Simulation summary

DFT (r2SCAN) predicts that the Li-Pb compound Li₃Pb (space group Fm3̄m) has a volume of the unit cell (Z = 4) of 297.1 Å³.
DFT (r2SCAN) gives Na2AgAuS2 (space group P-6m2) a unit cell volume (Z = 1) of 123.4 Å³ and a volume per atom of 20.57 Å³.
hybrid DFT (HSE06) gives the Fe-Ir-Pt compound Fe₂Ir₄Pt₃ (space group C2/m) (remark: not the ground state; doubtful) a conventional cell volume of 256.1 Å³, a number of formula units Z of 2 and a volume per atom of 14.23 Å³.
DFT (PBEsol) predicts that Cd3SSeTe (space group P63mc) has a cell volume V of 346.3 Å³ and a number of atoms in the cell of 12.
r2SCAN+rVV10 gives ReP₂H₈Br₆ (space group Fm3̄m) a volume of the conventional unit cell (68 atoms) of 1273 Å³.
r2SCAN+U gives V₃O₄F₂ (space group Pmn2₁) a unit-cell volume of 189.7 Å³ and a number of atoms in the cell of 18.
DFT (PBEsol) gives In₂NSb (space group R3m) a cell volume (hexagonal axes, Z = 3) of 282.1 Å³.
DFT (r2SCAN) gives the Sc-Ni-Al compound Sc₃NiAl₂ (space group P4/mmm) a unit cell volume of 108.3 Å³, a number of formula units Z of 1 and a volume per atom of 18.05 Å³.
MACE-MPA-0 (machine-learned potential) predicts that Sc₈O₈STe₃ (space group P4/mmm) has a unit cell volume (Z = 1) of 315.8 Å³ and a volume per atom of 15.79 Å³.
hybrid DFT (HSE06) gives calcium manganese oxide (Ca₃Mn₂O₅) (space group Immm) a unit-cell volume (20 atoms) of 249.4 Å³ and a volume per atom of 12.47 Å³.
DFT (r2SCAN) gives Li2MgHg (space group Fm-3m) a cell volume V (16 atoms) of 281.0 Å³.
DFT (r2SCAN) gives potassium sodium iodide (KNaI₂) (space group R3̄m) a cell volume V (hexagonal axes) of 465.8 Å³ and a number of formula units Z of 3.
SCAN+rVV10 gives the Hf-Ni-Sn compound HfNi₆Sn (space group P6̄m2) a conventional cell volume of 98.28 Å³, a number of formula units Z of 1 and a volume per atom of 12.29 Å³.
SOGGA predicts that the Rh-Sn compound Rh₃Sn (space group Fmmm) has a cell volume (16 atoms) of 235.6 Å³ and a volume per atom of 14.73 Å³.
optPBE-vdW predicts that CaLaYAg (space group P4mm) has a volume of the unit cell (4 atoms) of 124.3 Å³ and a volume per atom of 31.08 Å³.
DFT (r2SCAN) gives titanium arsenide (Ti₃As₂) (space group Pnma) a conventional cell volume (20 atoms) of 331.0 Å³.